When AlCo9La2 in Cmmm is calculated with HSE06, the calculated bandgap energy is 0.00 eV. When In5YLa6 in Cmmm is calculated with r²SCAN, the calculated bandgap energy is 0.00 eV. When Mo3S3Se2Te in Cm (+1.5% biaxial strain in the (001) plane, other dimensions held) is calculated with r²SCAN+D3(BJ), the calculated bandgap energy is 0.78 eV. When Ti2CaSrN4 in P4mm is calculated with r²SCAN0, the calculated bandgap energy is 2.96 eV. When C13H16FNO in P21 is calculated with HSE06, the calculated bandgap energy is 4.78 eV. We ran r²SCAN+rVV10 on RhBa2N in P4/mmm and found that its calculated bandgap energy is 0.00 eV. We ran HSE06 on AlGa2ScN4 in Amm2 (uniaxial strain ∥ [100]: +1.5%) and found that its calculated bandgap energy is 3.59 eV. We ran r²SCAN on Pd2LaCa3 in Pmc21 and found that its calculated bandgap energy is 0.00 eV. We ran HSE06 on Ag3PSe4 in Pmn21 and found that its calculated bandgap energy is 1.41 eV. We ran HSE06 on C28H40NiO2P2 in P-1 and found that its calculated bandgap energy is 3.75 eV. When Be2PbZnTe4 in P3m1 (on the lattice of Be2HgZnTe4) is calculated with HSE06, the calculated bandgap energy is 1.01 eV. We ran HSE06 on Sr3PdGa10O20 in C2/m and found that its calculated bandgap energy is 3.83 eV.